Compound  Space group  Functional  Remark  Result  experiment
Ba2ScInS5  Cmc21  r2SCAN+rVV10  -  vibrational entropy at 50 K 36.0 J/(mol K); vibrational entropy at 100 K 105.3 J/(mol K); vibrational entropy at 200 K 220.5 J/(mol K); vibrational entropy at 298 K 300.6 J/(mol K); vibrational entropy at 600 K 450.9 J/(mol K); vibrational entropy at 1000 K 564.3 J/(mol K)  -
H-phase AlCTi2  -  r2SCAN meta-GGA  -  energy above the ground-state hull 0.0 meV per atom; cohesive energy (E_coh) 5.94 eV/atom; Fermi-level density of states 0.31 per eV per atom; bare electronic specific heat coefficient γ 2.92 mJ/(mol K²); volumetric mass density 4.04 g/cm³  Sommerfeld coefficient 4.6 mJ/(mol K²) (MAX phase, low-temperature heat capacity), density 4.1 g/cm³ (211 MAX phase)
non-crystalline Zn-Sn-O (cation ratio Zn:Sn = 57:43)  -  r2SCAN+rVV10  a learned potential made the glass  S_vib(300 K) 2.59 k_B per atom; zero-point energy 63.3 meV per atom  -
Sr2PtZn2 intermetallic  C2/m  r2SCAN meta-GGA  -  energy above the ground-state hull 20 meV per atom; cohesive energy (E_coh) 2.99 eV/atom; Fermi-level density of states 0.60 per eV per atom; bare electronic specific heat coefficient γ 7.10 mJ/(mol K²); volumetric mass density 6.28 g/cm³; formation energy E_f calculated with spin–orbit coupling (SOC) -0.528 eV/atom  -